Calculated properties

At the r2SCAN meta-GGA level, AuSnBi (space group C2, monoclinic) shows a volume of the unit cell (12 atoms) of 326.3 Å³.

At the DFT (PBEsol) level, TaCoP (space group Pnma, orthorhombic) shows a volume of the unit cell (Z = 4) of 148.4 Å³.

At the PBEsol+U level, Ge3N2O3 (space group Cmcm, orthorhombic) (remark: doubtful: the pseudopotential, basis or grid may have caused an error) shows a volume of the unit cell of 349.7 Å³ and a number of formula units Z of 4.

According to r2SCAN+rVV10, Be2TeSe (space group I-42d, tetragonal) has a volume of the unit cell of 313.8 Å³ and a number of formula units Z of 4.

At the r2SCAN meta-GGA level, BeMg3STe3 (space group R3m, rhombohedral) shows a volume of the unit cell (hexagonal axes, 24 atoms) of 668.2 Å³.

According to DFT (PBE), Pb2TiSnO6 (space group Pmm2, orthorhombic) has a volume of the unit cell (Z = 1) of 138.1 Å³.

According to DFT (PBEsol), Ga4Al2As3Sb3 (space group P3m1, trigonal) has a volume of the unit cell (Z = 1) of 309.5 Å³ and a volume per atom of 25.79 Å³.

At the DFT-LDA level, Ti3C2Si MAX phase shows a volume of the unit cell of 137.6 Å³ and a number of formula units Z of 2.

According to SevenNet-l3i5 (machine-learned potential), SiO2 (space group Fd-3m) has a volume of the unit cell of 415.0 Å³, a number of formula units Z of 8 and a volume per atom of 17.29 Å³.

At the PET-OMat-S (machine-learned potential) level, PtPd3Ni2Si3 (space group Amm2) shows a volume of the unit cell (18 atoms) of 242.0 Å³.

At the r2SCAN meta-GGA level, SrSn2 (space group R-3m, rhombohedral) shows a volume of the unit cell (hexagonal axes) of 311.4 Å³ and a number of atoms in the cell of 9.

At the DFT-LDA level, Cs2AgCl (space group Cmcm) shows a volume of the unit cell (Z = 4) of 613.3 Å³ and a volume per atom of 38.33 Å³.